Crystal	Symmetry	System	Method	Remark	Result
SrTe3	P4/mbm	-	WC	-	heat of formation -0.82 eV atom⁻¹
FeAl3	P42/mnm	(101) surface, ending in Al over Al and Al, from the bulk band edges	r2SCAN meta-GGA	-	surface EA 3.78 eV
Y2Pt2Ga3	C2/m	-	r2SCAN meta-GGA	-	number of electrons in occupied 4d states per Y atom 2.0; occupied Y 4d band center relative to the Fermi level -2.57 eV; number of electrons in occupied 5d states per Pt atom 8.9; occupied Pt 5d band center relative to the Fermi level -3.75 eV; number of electrons in occupied 4s states per Ga atom 1.1; occupied Ga 4s band center relative to the Fermi level -6.91 eV
(110) Ho3GaS6 surface	Cmc21	S termination above Ho, S and S, from the bulk band edges	r2SCAN meta-GGA	4f levels left out	surface EA 3.59 eV
AsOBr	C2	-	r2SCAN+rVV10 shifted to the HSE06 gap	-	refractive index extrapolated to infinite wavelength 2.02; high-frequency dielectric constant 4.09; n at 589 nm 2.10; zero-frequency electronic birefringence Δn(0) 0.415; birefringence at a wavelength of 589 nm 0.503; Abbe no. 17
Na2Cu2TeO6	C2/m	-	r2SCAN meta-GGA	-	second-order elastic constant C44 29.9 GPa; second-order elastic constant C55 36.8 GPa; second-order elastic constant C66 57.0 GPa; second-order elastic constant C15 6.3 GPa; second-order elastic constant C25 11.4 GPa; second-order elastic constant C35 -3.9 GPa
sodium hydrosulfide	P21/m	same cell size and shape as NaHSe	DFT (PBEsol)	without LO-TO splitting	highest phonon wavenumber at q = 0 (without LO–TO splitting) 2522 1/cm
Ta4Ni2N	Fd-3m	-	r2SCAN meta-GGA	-	Ta-projected mean phonon frequency 143 1/cm; Ni-projected mean phonon frequency 202 1/cm; N-projected mean phonon frequency 574 1/cm